Computed values

[r2SCAN+rVV10] La3IrBiO in P2_1/m, no. 11: states at the Fermi level = 0.61 per eV per atom
[DFT (r2SCAN)] Ba2Si5N8 in Pmn2_1, no. 31: elastic constant (C11) = 364 GPa, elastic constant (C12) = 76.6 GPa, elastic constant (C13) = 80.8 GPa, elastic constant (C22) = 322 GPa, elastic constant (C23) = 124 GPa, elastic constant (C33) = 317 GPa
[r2SCAN with HSE06 band edges] ZrNi2Si2 contact to Si(001) (remark: this method failed its lab check): electron barrier = 0.40 eV, hole barrier = 0.72 eV
[r2SCAN with HSE06 band edges] CaMgGe in Pnma, As on Ge's site (remark: further charges may be stable): transition level above valence band (+1/0) = 0.28 eV, transition level below conduction band (+1/0) = 0.01 eV
[r2SCAN+rVV10] C13H8BrNOS in P2_1, no. 4: volume = 11 Å³ per atom
[DFT (r2SCAN)] V2MoRh3 in P4/mmm, no. 123: shear modulus = 117 GPa, Young's modulus = 305 GPa, Poisson ratio = 0.31, density = 10.2 g/cm³, hydrostatic bulk modulus = 266 GPa, universal anisotropy index = 0.88
[EAM (force field)] ZrAg2Au in I4/mmm (remark: doubtful: it relaxed to a cell whose proportions differ from the given one's by over 8%): elastic constant C11 = 129.6 GPa, elastic constant C12 = 134.8 GPa, elastic constant C13 = 101.0 GPa, elastic constant C33 = 139.3 GPa, elastic constant C44 = 37.97 GPa
[r2SCAN+rVV10] K2PbCl2F2 in I4/mmm, no. 139: volume = 26 Å³ per atom